Simulation summary

| crystal | symmetry | system | method | remark | electron effective mass [electron masses] |
|---|---|---|---|---|---|
| Al5GaAs4Sb2 | P3m1, no. 156 | - | r2SCAN meta-GGA | doubtful: the gap is so narrow that the bands may be inverted | 0.11 |
| Li2C2N2SeS | Pm | - | DFT (PBEsol) | - | 1.44 |
| C15H10CsNO5 | P21, no. 4 | - | r2SCAN+rVV10 | - | 5.90 |
| NdHoCl3 | C2/m | - | r2SCAN+rVV10 | - | 1.80 |
| PtSrO3 | P63/mmc, no. 194 | - | DFT (PBEsol) | - | 0.85 |
| Cs3Co(NO2)6 | Fm-3 | - | r2SCAN+U | - | 8.30 |
| Ba2Cu2O5 | Pna21 | - | r2SCAN meta-GGA | - | 7.00 |
| CdRbAs | P63/mmc, no. 194 | - | r2SCAN+rVV10 | - | 0.03 |
| NbScSr2O6 | P4/mbm, no. 127 | - | r2SCAN meta-GGA | doubtful | 0.50 |
| BSiAsN4 | R3, no. 146 | - | WC | - | 0.90 |
| CdLaKCl6 | P-31c, no. 163 | - | r2SCAN+rVV10 | - | 2.20 |
| 1T-ZrSe2 | P-3m1 | - | r2SCAN+rVV10 | - | 0.56 |
| SrH2S2 | P-3m1, no. 164 | two-dimensional (2D) nanosheet, 4 layers | BEEF-vdW | - | 0.46 |
| PbMg4SiO8 | P3m1, no. 156 | - | WC | - | 0.43 |
| MgPtO3 | R3c | - | r2SCAN meta-GGA | - | 1.69 |
| AlPtTa | F-43m, no. 216 | - | HSE12 | - | 0.21 |
| Sn2Pt2NbSc | Pmn21, no. 31 | - | r2SCAN meta-GGA | - | 0.78 |
| C13H6F5NO2 | P-1, no. 2 | - | r2SCAN+rVV10 | - | 3.40 |
| ZnAg2SiS4 | Pc, no. 7 | at 3 GPa | PBEsol+D3 | - | 0.20 |
| ScI2Br | Immm, no. 71 | - | r2SCAN+rVV10 | - | 0.95 |
| Zn2Cd2STe2Se | Pm, no. 6 | - | AK13 | - | 0.22 |
| Rb2NaNF6 | Fm-3m | - | r2SCAN meta-GGA | - | 1.57 |
| Lu2MgO4 | Imma, no. 74 | - | r2SCAN meta-GGA | - | 0.39 |
| Ba2LuO3Br | P4/nmm | - | r2SCAN meta-GGA | - | 0.75 |